First-principles data

Formula	Space group	System	Functional	Remark	Result
Sc2Ru4Ga3	#12	-	r2SCAN	-	450 nm reflectance 48 %; 550 nm reflectance 49 %; 633 nm reflectance 51 %; 650 nm reflectance 52 %
Na2ZnSiSe3S	#115	-	r²SCAN+rVV10	-	enthalpy of formation -0.97 eV per atom
Li2In2Te3S	#5	-	evGW0@PBEsol	-	theoretical smallest direct gap 2.513 eV
LaIn(AsO4)2	#82	-	r2SCAN	-	Kurtz–Perry effective second-harmonic generation coefficient dKP 0.34 pm/V; largest nonlinear optical coefficient d with fundamental and second harmonic polarised in the same direction 0.46 pm/V; Miller's delta 0.012 pm/V
Hf6Fe5Cu	#71	(011) surface plane	r2SCAN	-	surface energy γ 2.39 J/m²
TiCrAlC	P63/mmc	random alloy	r2SCAN	-	cell volume per atom 12.4 Å3/atom
MgZnMnO4	#74	-	r²SCAN+U	-	one-dimensional r.m.s. amplitude of vibration of magnesium atoms at 298 K 0.068 Å; one-dimensional r.m.s. amplitude of vibration of zinc atoms at 298 K 0.073 Å; one-dimensional r.m.s. amplitude of vibration of manganese atoms at 298 K 0.055 Å; one-dimensional r.m.s. amplitude of vibration of oxygen atoms at 298 K 0.067 Å
PrOI	#129	-	r²SCAN+rVV10	-	first-neighbor distance r(Pr–O) 2.37 Å; first-neighbor distance r(Pr–I) 3.46 Å
Y3Pt4Zn2	#12	-	r2SCAN	-	Y-4d N(EF) per eV per Y atom 0.72; Pt-5d N(EF) per eV per Pt atom 0.18; Zn-3d N(EF) per eV per Zn atom 0.009
Fe2YO	Imma	-0.5% uniaxial strain along [010]	PBEsol+DMFT	doubtful: the result may have an error that comes from the set-up or the analysis	largest long-lived d-shell local moment in the paramagnetic state 0.993 Bohr magnetons; max. instantaneous d moment 1.966 Bohr magnetons; mass enhancement factor 2.513
SnSi2As4	#111	at T = 600 K	r2SCAN	-	κL 5.7 W/(m K); κL (isotopically pure) 5.8 W/(m K); lattice thermal conductivity at a crystallite size of 100 nm 3.7 W/(m K); phonon thermal diffusivity 3.4 mm²/s; isochoric heat capacity per unit volume 1.69 MJ/(m³ K); heat-capacity-weighted anharmonic phonon linewidth as a percentage of frequency 1.3
Fe2O(CO3)2	#14	-	r²SCAN+U	-	energy above the ground-state hull 90 meV per atom; theoretical density 2.10 g/cm3